orthorhombic AlAuTe₂ (Ibam, No. 72), Si_{Al} | r2SCAN+rVV10 with HSE06 band edges | emission width at 300 K (hole capture at charge 0) 0.27 eV
orthorhombic HfS₃ (Cmcm, No. 63) | r2SCAN with spin–orbit coupling (remark: The undoped crystal's own electrons and holes change the coefficient by 10 μV/K or more up to 10¹⁸ per cm³ at 900 K, and the second set's often at heavier doping and lower temperature too. Those values hang on the gap, and on giving electrons and holes the same relaxation time. r2SCAN usually makes a gap too narrow. HSE06 gives these bands a gap of 1.79 eV) | undoped conductivity over relaxation time (600 K) 3.3e-05 ×10¹⁸ per Ω m s | undoped conductivity over relaxation time (900 K) 0.0039 ×10¹⁸ per Ω m s
tetragonal AlMo₄Sn (I422, No. 97) | GGA-PBEsol | formation energy 0.3 eV/atom
hexagonal FeGeTi (P6̄2m, No. 189) | r2SCAN+DMFT at 600 K with a fixed double counting, paramagnetic | paramagnet's gap by DMFT 0.0 eV | largest instantaneous local moment along one axis by DMFT 1.90 μB | paramagnet's largest lasting local moment along one axis by DMFT 0.92 μB
monoclinic AsCl₂Hg₂ (C2/m, No. 12) | r2SCAN+rVV10 | formation energy -0.6 eV/atom
V2O3(SeO3)2 (P21/c), S on O's site, site 4e at 0.06 0.54 0.84, in the growth that favours it most | r2SCAN+rVV10 with HSE06 band edges (remark: further charges may be stable) | formation energy with Fermi level in mid gap 3.22 eV
rhombohedral ordered MgSe₀.₅Te₀.₅ (R3m, No. 160) | GGA-PBEsol (remark: without LO-TO splitting) | highest zone-center phonon 296 cm-1
triclinic Al₂FeO₁₂P₃ (P1, No. 1) | HSE | theoretical band gap 4.6 eV